r2SCAN predicts that the (111) surface of Fe2TiAl (Fm-3m) has a surface energy of 2.23 J/m2.
r2SCAN gives the (100) surface of Sc2O3 (Amm2) (remark: may be polar) a surface energy of 1.34 J/m2.
r2SCAN predicts that the (131) face of Mg2CdS3 (magnesium cadmium sulfide) (#12) has a surface energy of 0.45 J/m2.
r2SCAN+rVV10 predicts that the (101) face of CdBe2Te3 (cadmium beryllium telluride) (#9) has a surface energy of 0.46 J/m2.
r2SCAN+rVV10 predicts that the (301) face of K2HgSnTe4 (potassium mercury tin telluride) (#121) has a surface energy of 0.39 J/m2.
r2SCAN gives the (210) face of γ-TeO2 (#19) a surface energy of 0.40 J/m2.
r2SCAN+U gives the (100) surface of Ba2NiWO6 (Fm-3m) (ending in half a plane of Ba over O) a surface energy of 1.24 J/m2.
r2SCAN predicts that the (001) face of TiRuSi (titanium ruthenium silicide) (#62) (terminated by Ti over Si) has a surface energy of 2.61 J/m2.
r2SCAN gives the (010) face of Ag2CoO5 (silver cobalt oxide) (#15) a surface energy of 0.46 J/m2.
r2SCAN gives the (21-3) face of PbBi6O12 (lead bismuth oxide) (#1) a surface energy of 0.49 J/m2.
r2SCAN gives the (11-3) surface of SrCaLaBiO6 (Pc) a surface energy of 1.07 J/m2.
r2SCAN gives the (10-11) face of MgBe2P2 (magnesium beryllium phosphide) (#164) a surface energy of 0.60 J/m2.
r2SCAN gives the (-111) face of SmWO3N (#2) a surface energy of 0.98 J/m2.
r2SCAN+rVV10 gives the (10-10) surface of WC-type HfS (P-6m2) a surface energy of 2.00 J/m2.
r2SCAN+rVV10 gives the (10-11) face of Ge3Si5 (#164) a surface energy of 1.37 J/m2.
PBEsol gives the (10-10) face of Nb-W-Mo compound Nb4W3Mo2 (#164) (7.8 Å thick) a surface energy of 3.33 J/m2.
r2SCAN gives the (10-11) face of DyMo6S8 Chevrel phase (terminated by a half layer of Dy over S) a surface energy of 0.63 J/m2.
r2SCAN predicts that the (100) surface of Co2NbSn (Fm-3m) (ending in half a plane of Co over NbSn) has a surface energy of 2.14 J/m2.
r2SCAN+rVV10 gives the (001) face of Pr5As2O10Cl (#12) a surface energy of 0.49 J/m2.
r2SCAN predicts that the (150) face of Sr-Au-In compound Sr2AuIn5 (#63) has a surface energy of 0.65 J/m2.
r2SCAN predicts that the (100) face of Zr-Ru compound Zr3Ru (#121) has a surface energy of 1.74 J/m2.
r2SCAN gives the (110) face of Ba-Sr-Zn compound BaSr3Zn2 (#99) (11.1 Å thick) a surface energy of 0.47 J/m2.
r2SCAN predicts that the (102) face of Ti-Mo-Cu compound Ti2MoCu (#123) has a surface energy of 2.16 J/m2.
r2SCAN gives the (001) face of K2SnTe3 (potassium tin telluride) (#64) a surface energy of 0.19 J/m2.